First-principles data

crystal; space group; system; theory; result
Ba2Pd3PtGa4; P-4m2; -; r2SCAN; "energy above the convex hull 47 meV/atom; E_coh 4.08 eV per atom; electronic DOS g(E_F) 0.52 per eV per atom; band-structure Sommerfeld coefficient γ_band 12.4 mJ/(mol K²); mass per unit volume 8.35 g cm⁻³; formation energy E_f calculated with spin–orbit coupling (SOC) -0.728 eV per atom"
Lu4Rh7Ge6; Im-3m; -; r2SCAN; "energy above the convex hull 0.0 meV/atom; E_coh 5.63 eV per atom; electronic DOS g(E_F) 0.44 per eV per atom; band-structure Sommerfeld coefficient γ_band 17.5 mJ/(mol K²); mass per unit volume 10.95 g cm⁻³"
LaMnCoP2; I-4m2; lattice parameters set to SrMnCoP2 values; PBEsol+DMFT; electronic specific heat coefficient 11.245 mJ/(mol K²)
AgMgCo2F8; Amm2; -; r2SCAN+U; "entropy of lattice vibrations at 50 K 22 J/(mol K); entropy of lattice vibrations at 100 K 80 J/(mol K); entropy of lattice vibrations at 200 K 203 J/(mol K); entropy of lattice vibrations at 298 K 299 J/(mol K); entropy of lattice vibrations at 600 K 492 J/(mol K); entropy of lattice vibrations at 1000 K 642 J/(mol K)"
Mn4Co3Rh; I4/mmm; -; r2SCAN; "energy above the convex hull 78 meV/atom; E_coh 4.24 eV per atom; electronic DOS g(E_F) 0.66 per eV per atom; band-structure Sommerfeld coefficient γ_band 12.40 mJ/(mol K²); mass per unit volume 8.56 g cm⁻³"
Ca5In2Si2; Cmce; -; r2SCAN; "energy above the convex hull 75 meV/atom; E_coh 3.23 eV per atom; electronic DOS g(E_F) 0.63 per eV per atom; band-structure Sommerfeld coefficient γ_band 13.32 mJ/(mol K²); mass per unit volume 3.19 g cm⁻³"
SrCuZn; P-6m2; -; r2SCAN; "energy above the convex hull 30 meV/atom; E_coh 2.53 eV per atom; electronic DOS g(E_F) 0.53 per eV per atom; band-structure Sommerfeld coefficient γ_band 3.75 mJ/(mol K²); mass per unit volume 5.07 g cm⁻³"
thallium cobaltinitrite (Tl3Co(NO2)6); Fm-3; -; r2SCAN+U; "entropy of lattice vibrations at 50 K 121 J/(mol K); entropy of lattice vibrations at 100 K 251 J/(mol K); entropy of lattice vibrations at 200 K 442 J/(mol K); entropy of lattice vibrations at 298 K 581 J/(mol K); entropy of lattice vibrations at 600 K 873 J/(mol K); entropy of lattice vibrations at 1000 K 1124 J/(mol K)"